Rb3CeU2S6 [C2/m] by r2SCAN+rVV10 => effective density of valence states at 300 K 3.3e+20 per cm³, distance to the next valence band of its spin 0.00 eV, distance to the valence top of the other spin 2.71 eV
LiCa2HgF8 [P-1] by r²SCAN => effective density of valence states at 300 K 6.5e+20 per cm³, distance to the next valence band of its spin 0.01 eV, distance to the valence top of the other spin 0.02 eV
PuSbO4(OH)2 [P-1] by r²SCAN => effective density of valence states at 300 K 1.7e+20 per cm³, distance to the next valence band of its spin 0.34 eV, distance to the valence top of the other spin 0.83 eV
LiTlNpSe3 [Cmcm] by r2SCAN+rVV10 => effective density of valence states at 300 K 1e+20 per cm³, distance to the next valence band of its spin 0.00 eV, distance to the valence top of the other spin 0.18 eV
CuMn4O8 [C2/m, No. 12] by r2SCAN+U => effective density of valence states at 300 K 6e+19 per cm³, distance to the next valence band of its spin 0.36 eV, distance to the valence top of the other spin 0.69 eV
Fe9Ti7O24 [P1, No. 1] by r2SCAN+U => effective density of valence states at 300 K 6.8e+20 per cm³, distance to the next valence band of its spin 0.02 eV, distance to the valence top of the other spin 1.09 eV
NiMn2O4 [P1] by r2SCAN+U => effective density of valence states at 300 K 8.2e+19 per cm³, distance to the next valence band of its spin 0.06 eV, distance to the valence top of the other spin 0.98 eV
TlNp(SO4)2 [C2/m, No. 12] by r²SCAN => effective density of valence states at 300 K 1.3e+21 per cm³, distance to the next valence band of its spin 0.08 eV, distance to the valence top of the other spin 2.93 eV
Sr(VO)2(PO4)2 [Fdd2, No. 43] by r2SCAN+U => effective density of valence states at 300 K 1.5e+20 per cm³, distance to the next valence band of its spin 0.00 eV, distance to the valence top of the other spin 1.39 eV
CrTeBr [P3m1, No. 156] by r2SCAN+rVV10 => effective density of valence states at 300 K 3.5e+19 per cm³, distance to the next valence band of its spin 0.00 eV, distance to the valence top of the other spin 0.47 eV
BaMnV2O8 [C2/m] by r2SCAN+U => effective density of valence states at 300 K 2.1e+20 per cm³, distance to the next valence band of its spin 0.11 eV, distance to the valence top of the other spin 0.00 eV
YInSe3 [R3m] by r2SCAN+rVV10 => effective density of valence states at 300 K 8.6e+19 per cm³, distance to the next valence band 0.00 eV
Eu2(CO3)3 [C2, No. 5] by r²SCAN => effective density of valence states at 300 K 2.6e+20 per cm³, distance to the next valence band of its spin 0.02 eV, distance to the valence top of the other spin 0.42 eV
SrSn2F11 [Cmmm, No. 65] by r²SCAN => effective density of valence states at 300 K 3e+20 per cm³, distance to the next valence band of its spin 0.00 eV, distance to the valence top of the other spin 0.00 eV
SrAg2CuF6 [P21/c, No. 14] by r²SCAN => effective density of valence states at 300 K 7.5e+20 per cm³, distance to the next valence band of its spin 0.00 eV, distance to the valence top of the other spin 0.20 eV
Na2CuMnBr6 [P1, No. 1] by r2SCAN+U+rVV10 => effective density of valence states at 300 K 2.3e+20 per cm³, distance to the next valence band of its spin 0.01 eV, distance to the valence top of the other spin 0.16 eV